First-principles data

ordered In0.5Ga0.5P0.5As0.5 [R3m, #160] by DFT-PBE → cell volume (hexagonal axes) 301.7 Å³, number of atoms in the cell 12
LuCuIn [P-62m, #189] by DFT-r2SCAN → cell volume V 178.3 Å³, number of atoms in the cell 9